Nb6InSi in Pm-3, cubic / r2SCAN / ratio of absorption cross-section to particle volume for a small sphere suspended in water at wavelengths of 400 to 700 nm: 12 μm²/μm³ / ratio of absorption cross-section to particle volume for a small sphere suspended in water at wavelengths of 700 to 1350 nm: 4.5 μm²/μm³
La3YS4 in C2/m, monoclinic / r2SCAN / ratio of absorption cross-section to particle volume for a small sphere suspended in water at wavelengths of 400 to 700 nm: 52 μm²/μm³ / ratio of absorption cross-section to particle volume for a small sphere suspended in water at wavelengths of 700 to 1350 nm: 7.9 μm²/μm³
Ca3Cu2Zn2Si4 in Immm, orthorhombic / r2SCAN / ratio of absorption cross-section to particle volume for a small sphere suspended in water at wavelengths of 400 to 700 nm: 13 μm²/μm³ / ratio of absorption cross-section to particle volume for a small sphere suspended in water at wavelengths of 700 to 1350 nm: 9.0 μm²/μm³
LiPd7 in Fm-3m, cubic / r2SCAN / ratio of absorption cross-section to particle volume for a small sphere suspended in water at wavelengths of 400 to 700 nm: 17 μm²/μm³ / ratio of absorption cross-section to particle volume for a small sphere suspended in water at wavelengths of 700 to 1350 nm: 2.7 μm²/μm³
La4Cu3O4S4 in I-42m, tetragonal / r2SCAN / ratio of absorption cross-section to particle volume for a small sphere suspended in water at wavelengths of 400 to 700 nm: 1.7 μm²/μm³ / ratio of absorption cross-section to particle volume for a small sphere suspended in water at wavelengths of 700 to 1350 nm: 1.2 μm²/μm³
ditantalum carbide in P-31m, trigonal / r2SCAN / ratio of absorption cross-section to particle volume for a small sphere suspended in water at wavelengths of 400 to 700 nm: 12 μm²/μm³ / ratio of absorption cross-section to particle volume for a small sphere suspended in water at wavelengths of 700 to 1350 nm: 5.4 μm²/μm³
BaZnSn in P63/mmc, hexagonal / r2SCAN / ratio of absorption cross-section to particle volume for a small sphere suspended in water at wavelengths of 400 to 700 nm: 14 μm²/μm³ / ratio of absorption cross-section to particle volume for a small sphere suspended in water at wavelengths of 700 to 1350 nm: 4.0 μm²/μm³
Er2Ni3B6 in Cmmm, orthorhombic / r2SCAN / ratio of absorption cross-section to particle volume for a small sphere suspended in water at wavelengths of 400 to 700 nm: 19 μm²/μm³ / ratio of absorption cross-section to particle volume for a small sphere suspended in water at wavelengths of 700 to 1350 nm: 4.5 μm²/μm³
LuPt2Si in Pnma / r2SCAN / ratio of absorption cross-section to particle volume for a small sphere suspended in water at wavelengths of 400 to 700 nm: 13 μm²/μm³ / ratio of absorption cross-section to particle volume for a small sphere suspended in water at wavelengths of 700 to 1350 nm: 5.5 μm²/μm³
MoMn3N in Pm-3m, cubic / r2SCAN / ratio of absorption cross-section to particle volume for a small sphere suspended in water at wavelengths of 400 to 700 nm: 13 μm²/μm³ / ratio of absorption cross-section to particle volume for a small sphere suspended in water at wavelengths of 700 to 1350 nm: 4.0 μm²/μm³
IrAl3 in P63/mmc / r2SCAN / ratio of absorption cross-section to particle volume for a small sphere suspended in water at wavelengths of 400 to 700 nm: 8.1 μm²/μm³ / ratio of absorption cross-section to particle volume for a small sphere suspended in water at wavelengths of 700 to 1350 nm: 5.3 μm²/μm³
TiFeNi6 in P4/mmm / r2SCAN / ratio of absorption cross-section to particle volume for a small sphere suspended in water at wavelengths of 400 to 700 nm: 8.8 μm²/μm³ / ratio of absorption cross-section to particle volume for a small sphere suspended in water at wavelengths of 700 to 1350 nm: 2.5 μm²/μm³
CrCo2Ru in P4/mmm, tetragonal / r2SCAN / ratio of absorption cross-section to particle volume for a small sphere suspended in water at wavelengths of 400 to 700 nm: 7.5 μm²/μm³ / ratio of absorption cross-section to particle volume for a small sphere suspended in water at wavelengths of 700 to 1350 nm: 3.1 μm²/μm³
LaIrPtGa2 in P4/nmm / r2SCAN / ratio of absorption cross-section to particle volume for a small sphere suspended in water at wavelengths of 400 to 700 nm: 17 μm²/μm³ / ratio of absorption cross-section to particle volume for a small sphere suspended in water at wavelengths of 700 to 1350 nm: 5.6 μm²/μm³
FrPtTl in C2/m, monoclinic / r2SCAN / ratio of absorption cross-section to particle volume for a small sphere suspended in water at wavelengths of 400 to 700 nm: 17 μm²/μm³ / ratio of absorption cross-section to particle volume for a small sphere suspended in water at wavelengths of 700 to 1350 nm: 6.0 μm²/μm³
SrNi2Si in Pmmn, orthorhombic / r2SCAN / ratio of absorption cross-section to particle volume for a small sphere suspended in water at wavelengths of 400 to 700 nm: 23 μm²/μm³ / ratio of absorption cross-section to particle volume for a small sphere suspended in water at wavelengths of 700 to 1350 nm: 4.2 μm²/μm³
UFe3B2 in P6/mmm, hexagonal / r2SCAN / ratio of absorption cross-section to particle volume for a small sphere suspended in water at wavelengths of 400 to 700 nm: 12 μm²/μm³ / ratio of absorption cross-section to particle volume for a small sphere suspended in water at wavelengths of 700 to 1350 nm: 4.0 μm²/μm³
LaNiGa2 in R-3m / r2SCAN / ratio of absorption cross-section to particle volume for a small sphere suspended in water at wavelengths of 400 to 700 nm: 22 μm²/μm³ / ratio of absorption cross-section to particle volume for a small sphere suspended in water at wavelengths of 700 to 1350 nm: 7.2 μm²/μm³
SrPt2Au3 in P6/mmm, hexagonal / r2SCAN / ratio of absorption cross-section to particle volume for a small sphere suspended in water at wavelengths of 400 to 700 nm: 20 μm²/μm³ / ratio of absorption cross-section to particle volume for a small sphere suspended in water at wavelengths of 700 to 1350 nm: 5.8 μm²/μm³
Hf3CuSi3 in C2/m, monoclinic / r2SCAN / ratio of absorption cross-section to particle volume for a small sphere suspended in water at wavelengths of 400 to 700 nm: 13 μm²/μm³ / ratio of absorption cross-section to particle volume for a small sphere suspended in water at wavelengths of 700 to 1350 nm: 4.8 μm²/μm³
Au3Sn2Ge2 in C2/m, monoclinic / r2SCAN / ratio of absorption cross-section to particle volume for a small sphere suspended in water at wavelengths of 400 to 700 nm: 9.7 μm²/μm³ / ratio of absorption cross-section to particle volume for a small sphere suspended in water at wavelengths of 700 to 1350 nm: 2.6 μm²/μm³
Sr2AgAu6Ga in C2/m, monoclinic / r2SCAN / ratio of absorption cross-section to particle volume for a small sphere suspended in water at wavelengths of 400 to 700 nm: 28 μm²/μm³ / ratio of absorption cross-section to particle volume for a small sphere suspended in water at wavelengths of 700 to 1350 nm: 5.5 μm²/μm³
PtRhTe6 in R-3 / r2SCAN+rVV10 / ratio of absorption cross-section to particle volume for a small sphere suspended in water at wavelengths of 400 to 700 nm: 11 μm²/μm³ / ratio of absorption cross-section to particle volume for a small sphere suspended in water at wavelengths of 700 to 1350 nm: 3.3 μm²/μm³
Zr2PdGa in Amm2, orthorhombic / r2SCAN / ratio of absorption cross-section to particle volume for a small sphere suspended in water at wavelengths of 400 to 700 nm: 16 μm²/μm³ / ratio of absorption cross-section to particle volume for a small sphere suspended in water at wavelengths of 700 to 1350 nm: 5.4 μm²/μm³